Simulation summary

ordered Mg0.4Hg0.2Zn0.4Te(100) slab (Imm2, orthorhombic), 8.9 Å slab; hybrid DFT (HSE06); E_vac − E_CBM: 3.38 eV
ordered Ba0.25Sr0.25Ca0.5AuAg (C2/m, monoclinic); PET-OMat-S (machine-learned potential); formation energy: -0.54 eV per atom
barium yttrium magnesium oxide (BaY2MgO5) (Pnma, orthorhombic), carriers: electrons; HSE06 with spin-orbit coupling where it matters, at 300 K; density of states effective mass for electrons m_de with the HSE06 hybrid functional: 1.96 m_0
C6H6LiNO4 (P2_1/c, monoclinic); r2SCAN+rVV10; computed band gap of the monolayer: 3.03 eV
scandium aluminum nitride (Sc2AlN3) (C2/m, monoclinic); hybrid DFT (HSE06) (remark: without LO-TO splitting); top zone-centre optical mode: 779 1/cm
antifluorite K2S; GW (G₀W₀@PBE); computed min. direct gap: 4.454 eV
BaNiZn2Ga intermetallic (P4/mmm, tetragonal); DFT (r2SCAN); bare conduction-electron plasma energy E_p: 3.51 eV; unscreened plasma energy (minimum over polarisation directions): 3.22 eV; lowest-energy plasmon: 12.09 eV; solar energy absorption of an opaque layer: 49 %; VLT (10 nm film): 17 %; hyperbolic bandwidth: 0.00 eV
Pt4CoRhCu8 intermetallic (P2/m, monoclinic); DFT (r2SCAN); near-Fermi-level density of states (DOS, window half-width ≈ 0.4 eV): 0.478 states/eV per atom; spin polarisation in the vicinity of the Fermi level: -21.62 %; maximum site-projected spin moment: 2.067 μ_B